Computed values

At the r2SCAN+U level, AgMo3O6(PO4)2 [P21/m] shows an electron density of states mass of 6.8 m_e, an effective density of conduction states at 300 K of 4.4e+20 per cm³, a distance to the next conduction band of its spin of 0.00 eV, a distance to the conduction bottom of the other spin of 0.13 eV, a hole mass of 5.1 m_e and a hole density of states mass of 4.7 m_e.
According to r2SCAN+rVV10, Bi2PbPo2S2 [R-3m] has an electron density of states mass of 0.082 m_e, an effective density of conduction states at 300 K of 5.9e+17 per cm³, a distance to the next conduction band of 1.00 eV, a hole mass of 0.17 m_e, a hole density of states mass of 0.15 m_e and an effective density of valence states at 300 K of 1.5e+18 per cm³.